Within r²SCAN, Ir2RhAl8 (space group Immm) is found to have a cell volume of 327.5 Å³, a number of formula units Z of 2 and a volume per atom of 14.89 Å³. Within r2SCAN+U, MgFeF6 (space group C2/c) is found to have a cell volume of 365.4 Å³ and a number of atoms in the cell of 32. Within SevenNet-0 (machine-learned potential), TaNb5C3N3 (space group Cm) is found to have a cell volume (Z = 2) of 269.1 Å³. Within r2SCAN+rVV10, LaI2 (space group I4/mmm) is found to have a cell volume (Z = 2) of 216.9 Å³. K2BiSbTe4 (space group C2/m) was studied in PBEsol, where its cell volume (Z = 2) equals 565.3 Å³ and its volume per atom equals 35.33 Å³. Within HISS, La2CoRhSi6 (space group Amm2) is found to have a cell volume of 339.1 Å³ and a number of atoms in the cell of 20. Mo6SbAs (space group Pm-3) was studied in HSE06, where its cell volume equals 123.9 Å³ and its number of formula units Z equals 1. In3GaP3As (space group P3m1) was studied in GFN1-xTB (tight binding), where its cell volume equals 204.8 Å³ and its number of formula units Z equals 1. SbNS2F6 (space group C2/m) was studied in PET-OMat-S+D3(BJ) (machine-learned potential), where its cell volume equals 336.8 Å³ and its number of formula units Z equals 2. Within r²SCAN, Mn3FeN3 (space group P63/mmc) is found to have a cell volume of 162.7 Å³ and a number of atoms in the cell of 14. Pb4CGe3 (space group P-4m2) was studied in r²SCAN, where its cell volume (Z = 1) equals 226.8 Å³. Within MS-PBEl, HfTi2Ir2PdZnIn2 (space group Amm2) is found to have a cell volume (18 atoms) of 304.0 Å³. ZrFe4Pd (space group F-43m) was studied in r²SCAN, where its cell volume equals 333.4 Å³ and its number of formula units Z equals 4. Within MACE-MPA-0 (machine-learned potential), ZrSnH4 (space group R-3m) is found to have a cell volume (hexagonal axes, 18 atoms) of 174.5 Å³. TaNiRuIr (space group Pmmm) was studied in r²SCAN, where its cell volume (Z = 1) equals 55.36 Å³. Bi2Te2Se (space group C2/m) was studied in vdW-DF3-opt2, where its cell volume (10 atoms) equals 325.8 Å³. MgAgAlSe3 (space group Cm) was studied in mBEEF, where its cell volume (Z = 2) equals 304.3 Å³. Ba6Ge2O (space group P21/c) was studied in r²SCAN, where its cell volume equals 682.2 Å³ and its number of formula units Z equals 2. MnFeBe4 (space group F-43m) was studied in r²SCAN, where its cell volume (Z = 4) equals 209.3 Å³. SnCd2F6 (space group Cmcm) was studied in PET-MAD-S 1.6 (machine-learned potential), where its cell volume equals 504.2 Å³, its number of atoms in the cell equals 36 and its volume per atom equals 14.01 Å³. Within PBE, TaMoN2 (space group C2/m) is found to have a cell volume (Z = 6) of 252.5 Å³. Rb6OTe2 (space group Fm-3m) was studied in r2SCAN+D3(BJ)-ATM, where its cell volume equals 1324 Å³ and its number of atoms in the cell equals 36. InAl3SbAs3 (space group Cm) was studied in MACE-MPA-0 (machine-learned potential), where its cell volume (16 atoms) equals 418.6 Å³. Within PBEsol, FeCo3Pd3 (space group Cm) is found to have a cell volume of 175.5 Å³ and a number of formula units Z of 2. Within r²SCAN, BaCaCu (space group I4mm) is found to have a cell volume (Z = 2) of 203.5 Å³ and a volume per atom of 33.91 Å³. ZrBeB (space group P-6m2) was studied in r²SCAN, where its cell volume (3 atoms) equals 35.22 Å³. BaLa2ZrO6 (space group R-3) was studied in r²SCAN, where its cell volume (hexagonal axes, 30 atoms) equals 517.2 Å³. BeHg4Se3S2 (space group Imm2) was studied in r²SCAN, where its cell volume equals 507.4 Å³ and its number of formula units Z equals 2. Y2Sc2InN5 (space group C2) was studied in AM05, where its cell volume (Z = 4) equals 510.6 Å³ and its volume per atom equals 12.76 Å³. MgHfZn (space group P4/nmm) was studied in HSE06, where its cell volume equals 117.6 Å³ and its number of formula units Z equals 2. P2S3O2 (space group C2/c) was studied in rev-vdW-DF2, where its cell volume equals 514.7 Å³ and its number of formula units Z equals 4. Within PBEsol, Zn3In (space group Cmcm) is found to have a cell volume (Z = 4) of 276.4 Å³.